1. BiMnO4 (I4_1/a): r²SCAN+U shifted to the HSE06 gap long-wavelength index of refraction 2.70, ion-clamped dielectric constant 7.30, refractive index at 589 nm 3.20, long-wavelength birefringence 0.229, optical birefringence at 589 nm 0.518, threshold energy for direct absorption of 1 per micrometer 2.21 eV
2. CsAgBr6 (P-1): r²SCAN+rVV10 shifted to the HSE06 gap long-wavelength index of refraction 2.84, ion-clamped dielectric constant 8.09, refractive index at 589 nm 2.14, long-wavelength birefringence 1.871, optical birefringence at 589 nm 1.706, threshold energy for direct absorption of 1 per micrometer 1.06 eV
3. BaSrAgBi (F-43m): r²SCAN+rVV10 shifted to the HSE06 gap long-wavelength index of refraction 5.59, ion-clamped dielectric constant 31.3, refractive index at 589 nm 3.12, threshold energy for direct absorption of 1 per micrometer 0.71 eV, theoretical absorption threshold measured from the band-gap energy 0.48 eV, threshold energy for direct absorption of 10 per micrometer 0.71 eV
4. C15H13BrN2 (P-1): r²SCAN+rVV10 shifted to the HSE06 gap long-wavelength index of refraction 1.87, ion-clamped dielectric constant 3.48, refractive index at 589 nm 1.94, long-wavelength birefringence 0.532, optical birefringence at 589 nm 0.638, Abbe number 15
5. C11H11N3O (P2_1): r²SCAN+rVV10 shifted to the HSE06 gap long-wavelength index of refraction 1.85, ion-clamped dielectric constant 3.42, refractive index at 589 nm 1.94, long-wavelength birefringence 0.579, optical birefringence at 589 nm 0.700, Abbe number 11
6. FrSm2CuS4 (Cmcm): r²SCAN+rVV10 shifted to the HSE06 gap long-wavelength index of refraction 2.41, ion-clamped dielectric constant 5.82, refractive index at 589 nm 2.57, long-wavelength birefringence 0.126, optical birefringence at 589 nm 0.205, threshold energy for direct absorption of 1 per micrometer 3.17 eV
7. SrAg2F4 (C2/m): r²SCAN shifted to the HSE06 gap long-wavelength index of refraction 1.59, ion-clamped dielectric constant 2.52, refractive index at 589 nm 1.61, long-wavelength birefringence 0.058, optical birefringence at 589 nm 0.069, Abbe number 32
8. CaCoO3 (P-1): r²SCAN+U shifted to the HSE06 gap long-wavelength index of refraction 2.38, ion-clamped dielectric constant 5.68, refractive index at 589 nm 2.58, long-wavelength birefringence 0.324, optical birefringence at 589 nm 0.393, Abbe number 8.2
9. RbLuGeS3 (P2_1/m): r²SCAN+rVV10 shifted to the HSE06 gap long-wavelength index of refraction 2.46, ion-clamped dielectric constant 6.08, refractive index at 589 nm 2.76, long-wavelength birefringence 0.445, optical birefringence at 589 nm 0.881, threshold energy for direct absorption of 1 per micrometer 1.88 eV
10. Tl3Y2ScTe6 (C2/m): r²SCAN+rVV10 shifted to the HSE06 gap long-wavelength index of refraction 3.03, ion-clamped dielectric constant 9.19, refractive index at 589 nm 3.57, long-wavelength birefringence 0.096, optical birefringence at 589 nm 0.080, threshold energy for direct absorption of 1 per micrometer 2.04 eV
11. LaOSe (Cmce): r²SCAN shifted to the HSE06 gap long-wavelength index of refraction 2.53, ion-clamped dielectric constant 6.40, refractive index at 589 nm 2.78, long-wavelength birefringence 0.431, optical birefringence at 589 nm 0.665, threshold energy for direct absorption of 1 per micrometer 2.31 eV
12. Cs3NpO4(OH)2·3H2O (C2/c): r²SCAN shifted to the HSE06 gap + spin-orbit coupling long-wavelength index of refraction 1.67, ion-clamped dielectric constant 2.80, refractive index at 589 nm 1.70, long-wavelength birefringence 0.123, optical birefringence at 589 nm 0.133, Abbe number 38